DFT results

Zn₂MgSb₂ (P3̄m1); r2SCAN meta-GGA; energy above hull 20 meV/atom; cohesive energy 2.14 eV/atom; states at Fermi level 0.11 per eV per atom; unenhanced Sommerfeld coefficient 1.35 mJ/(mol K²); density 5.65 g/cm³; formation energy with spin-orbit coupling -0.192 eV/atom
Ga₂VHf₂ (P4/mbm); r2SCAN meta-GGA; energy above hull 12 meV/atom; cohesive energy 5.12 eV/atom; states at Fermi level 0.31 per eV per atom; unenhanced Sommerfeld coefficient 3.70 mJ/(mol K²); density 10.19 g/cm³; formation energy with spin-orbit coupling -0.504 eV/atom
InZnHfMg (Pmmm); r2SCAN meta-GGA; energy above hull 30 meV/atom; cohesive energy 3.19 eV/atom; states at Fermi level 0.32 per eV per atom; unenhanced Sommerfeld coefficient 2.96 mJ/(mol K²); density 8.29 g/cm³; formation energy with spin-orbit coupling -0.202 eV/atom
InFe₂La₂ (Immm); r2SCAN meta-GGA; energy above hull 267 meV/atom; cohesive energy 3.95 eV/atom; states at Fermi level 0.77 per eV per atom; unenhanced Sommerfeld coefficient 9.10 mJ/(mol K²); density 6.91 g/cm³
Ru₂VCa (P4/mmm); r2SCAN meta-GGA; energy above hull 157 meV/atom; cohesive energy 4.87 eV/atom; states at Fermi level 0.52 per eV per atom; unenhanced Sommerfeld coefficient 4.88 mJ/(mol K²); density 7.50 g/cm³
Pd₁₂Mn₃Sb (P4/mmm); r2SCAN meta-GGA; energy above hull 9 meV/atom; cohesive energy 4.21 eV/atom; states at Fermi level 0.60 per eV per atom; unenhanced Sommerfeld coefficient 22.7 mJ/(mol K²); density 10.68 g/cm³; formation energy with spin-orbit coupling -0.367 eV/atom
In₃MnSc₃Ge₂ (P6̄2m); r2SCAN meta-GGA; energy above hull 120 meV/atom; cohesive energy 3.85 eV/atom; states at Fermi level 0.45 per eV per atom; unenhanced Sommerfeld coefficient 9.45 mJ/(mol K²); density 6.24 g/cm³
RhHfSi (Pnma); r2SCAN meta-GGA; energy above hull 0.0 meV/atom; cohesive energy 6.61 eV/atom; states at Fermi level 0.64 per eV per atom; unenhanced Sommerfeld coefficient 4.53 mJ/(mol K²); density 10.97 g/cm³; formation energy with spin-orbit coupling -1.121 eV/atom
Sr3La4Se8 (C2/m); r2SCAN+rVV10; energy above hull 69 meV/atom; cohesive energy 5.24 eV/atom; states at Fermi level 0.31 per eV per atom; unenhanced Sommerfeld coefficient 11.1 mJ/(mol K²); density 5.22 g/cm³
Bi₃Sc₆As₂Te (C2/m); r2SCAN meta-GGA; energy above hull 55 meV/atom; cohesive energy 4.41 eV/atom; states at Fermi level 0.28 per eV per atom; unenhanced Sommerfeld coefficient 7.8 mJ/(mol K²); density 6.63 g/cm³; formation energy with spin-orbit coupling -1.147 eV/atom
Eu₂Br₅ (P2₁/m); r2SCAN+rVV10; energy above hull 0.0 meV/atom; cohesive energy 3.87 eV/atom; states at Fermi level 1.41 per eV per atom; unenhanced Sommerfeld coefficient 23.31 mJ/(mol K²); density 5.32 g/cm³
Cu₂ScSi (Cmcm); r2SCAN meta-GGA; energy above hull 55 meV/atom; cohesive energy 4.59 eV/atom; states at Fermi level 0.39 per eV per atom; unenhanced Sommerfeld coefficient 3.68 mJ/(mol K²); density 5.74 g/cm³
Al₉Ir₃Sc₂ (C2/c); r2SCAN meta-GGA; energy above hull 0.0 meV/atom; cohesive energy 5.31 eV/atom; states at Fermi level 0.33 per eV per atom; unenhanced Sommerfeld coefficient 10.8 mJ/(mol K²); density 6.79 g/cm³; formation energy with spin-orbit coupling -0.890 eV/atom
AlGaAuCa (Cmc2₁); r2SCAN meta-GGA; energy above hull 52 meV/atom; cohesive energy 3.61 eV/atom; states at Fermi level 0.26 per eV per atom; unenhanced Sommerfeld coefficient 2.48 mJ/(mol K²); density 7.04 g/cm³; formation energy with spin-orbit coupling -0.646 eV/atom
Ga₂AgCa₃ (Cmmm); r2SCAN meta-GGA; energy above hull 46 meV/atom; cohesive energy 2.88 eV/atom; states at Fermi level 0.53 per eV per atom; unenhanced Sommerfeld coefficient 7.50 mJ/(mol K²); density 4.15 g/cm³
Os₂La₂Cl (P6₃/mmc); r2SCAN+rVV10; energy above hull 0.0 meV/atom; cohesive energy 6.28 eV/atom; states at Fermi level 0.60 per eV per atom; unenhanced Sommerfeld coefficient 7.05 mJ/(mol K²); density 8.90 g/cm³; formation energy with spin-orbit coupling -0.894 eV/atom